We ran optB88-vdW on hcp Ag (P63/mmc) and found that its conventional cell volume is 35.73 Å³, its number of atoms in the cell is 2 and its volume per atom is 17.86 Å³.

When CaGaSi (P63/mmc, #194) is calculated with r2SCAN meta-GGA, the conventional cell volume (Z = 4) is 258.1 Å³.

We ran GFN1-xTB (tight binding) on MgBi2Te4 (R-3m, #166) and found that its unit cell volume (hexagonal axes) is 571.0 Å³ and its number of atoms in the cell is 21.

We ran r²SCAN+rVV10 on Rb2LiYCl6 (Fm-3m) and found that its unit cell volume is 1077 Å³ and its number of atoms in the cell is 40.

When BeCdSn2SbAs3 (Cm, #8) is calculated with r²SCAN+D3(BJ), the conventional cell volume (16 atoms) is 417.0 Å³.

We ran r²SCAN+rVV10 on mercuric iodide (I-42d, #122) and found that its volume of the unit cell (Z = 4) is 480.5 Å³.

When La3Pt5Zn6 (Pmmn, #59) is calculated with r2SCAN meta-GGA, the cell volume V is 534.0 Å³ and the number of atoms in the cell is 28.

We ran r²SCAN+U on CeCoPa2O8 (P2/m, #10) and found that its volume of the conventional unit cell (Z = 1) is 152.2 Å³ and its volume per atom is 12.68 Å³.

We ran rev-vdW-DF2 on TiTaNbC3 (P3m1) and found that its unit cell volume is 65.26 Å³ and its number of atoms in the cell is 6.

We ran vdW-DF3-opt2 on Gd5Si3 (P63/mcm, #193) and found that its unit cell volume (16 atoms) is 399.4 Å³.

We ran r2SCAN meta-GGA on KNaLaBiO5 (P4/nmm, #129) and found that its cell volume (18 atoms) is 298.1 Å³.

We ran DFT (PBE) on SrSnF4 (R-3m) and found that its volume of the unit cell (hexagonal axes, 18 atoms) is 309.4 Å³.

When Mn2InO4 (Fd-3m, #227) is calculated with PBE+U, the unit cell volume (56 atoms) is 709.0 Å³.

We ran r2SCAN meta-GGA on LiTb3GeTe3 (Pm-3m, #221) and found that its unit cell volume is 225.2 Å³ and its number of formula units Z is 1.

We ran DFT-LDA on Al2O3 (P3121) and found that its cell volume (Z = 3) is 178.3 Å³ and its volume per atom is 11.89 Å³.

We ran PBE+D3(BJ) on CaCd2Sb2 (P-3m1, #164) and found that its unit-cell volume is 140.4 Å³ and its number of atoms in the cell is 5.

When ScAgGa (P-6m2, #187) is calculated with HSE06 hybrid DFT, the unit cell volume (Z = 1) is 56.01 Å³ and the volume per atom is 18.67 Å³.

When SrZrTi2O7 (C2) is calculated with MACE-MPA-0+D3(BJ) (machine-learned potential), the unit cell volume is 330.0 Å³, the number of formula units Z is 2 and the volume per atom is 15.00 Å³.

We ran PET-MAD-S 1.6+D3(BJ) (machine-learned potential) on Ca4SSe3 (Pmmm, #47) and found that its cell volume is 199.7 Å³ and its number of formula units Z is 1.

We ran DFT-LDA on rhombohedral cadmium metastannate and found that its conventional cell volume (hexagonal axes) is 380.4 Å³, its number of atoms in the cell is 30 and its volume per atom is 12.68 Å³.

When In2Ga2SnTe4 (C2, #5) is calculated with r²SCAN+rVV10, the conventional cell volume is 597.1 Å³, the number of formula units Z is 2 and the volume per atom is 33.17 Å³.

When WMo (Cmm2, #35) is calculated with PET-OMat-S (machine-learned potential), the volume of the unit cell is 255.8 Å³ and the number of formula units Z is 8.

We ran HSE06 hybrid DFT on Cs2HfBr2I4 (C2/m) and found that its unit cell volume (18 atoms) is 805.5 Å³.

When Y2Pt2SnGe (P-4m2) is calculated with r2SCAN meta-GGA, the unit cell volume is 138.6 Å³, the number of formula units Z is 1 and the volume per atom is 23.11 Å³.

We ran r2SCAN meta-GGA on Cd3Be2Se4Te (Imm2, #44) and found that its volume of the conventional unit cell (20 atoms) is 489.9 Å³.

We ran DFT (PBEsol) on Be2CuGaTe4 (I-42m, #121) and found that its unit cell volume is 390.2 Å³ and its number of atoms in the cell is 16.

When Sn2Si4C5Ge (Cm, #8) is calculated with r2SCAN meta-GGA, the cell volume is 324.5 Å³ and the number of atoms in the cell is 24.

We ran HSE06+D3 on beta-lead(II) oxide (Pbcm, #57) and found that its cell volume is 147.9 Å³, its number of formula units Z is 4 and its volume per atom is 18.49 Å³.

We ran HSE06 hybrid DFT on Ta5VCN5 (P3m1) and found that its volume of the conventional unit cell (Z = 1) is 125.2 Å³.

When berthierite (FeSb2S4) (Pnma) is calculated with DFT (PBEsol) (remark: doubtful), the volume of the conventional unit cell (Z = 4) is 529.4 Å³.

We ran r2SCAN meta-GGA on Y9Al3N2 (P-3m1, #164) and found that its unit cell volume is 330.0 Å³ and its number of atoms in the cell is 14.

When Ti3GeN4O2 (P1, #1) is calculated with r2SCAN meta-GGA, the volume of the conventional unit cell is 158.4 Å³ and the number of atoms in the cell is 10.